Formula	Symmetry	Functional	Remark	Net moment [μB/formula unit]
orthorhombic CrRh5	Cmmm, orthorhombic	r2SCAN	-	0.83
monoclinic BaCCl	C2/m, monoclinic	r2SCAN	-	0.00
Zr2Be2GeSi	P-6m2	r2SCAN+rVV10	-	0.00
cubic double perovskite Ba2YbTaO6	-	PBE	-	1.0
trigonal BaGa2H2	P-3m1, trigonal	r2SCAN+rVV10	-	0.00
cubic K2PbNpO6	Fm-3m, cubic	r2SCAN	-	0.00
orthorhombic CsBiMn4Te3	Amm2, orthorhombic	r2SCAN+rVV10	-	0.00
cubic CdAl2Se4	Fd-3m, cubic	r2SCAN	-	0.00
trigonal Sr2GeMnO6	P-3m1, trigonal	PBE+U	not the ground state	3.0
triclinic Hg3Bi2P4	P1, triclinic	r2SCAN+rVV10	-	0.00
tetragonal V5Cr4Al	P4/mmm, tetragonal	r2SCAN	-	0.00
monoclinic Ba3CaSi2	P2_1/m, monoclinic	PBE	-	0.00
monoclinic TiNb5C6	C2/m, monoclinic	r2SCAN	-	0.00
VSi3C4	P3m1	LDA	-	0.29
monoclinic Gd2NbO5	P2/c, monoclinic	r2SCAN	-	0.00
rhombohedral Tb3Mg5Ni4H16	R3, rhombohedral	r2SCAN	4f moments left out	0.00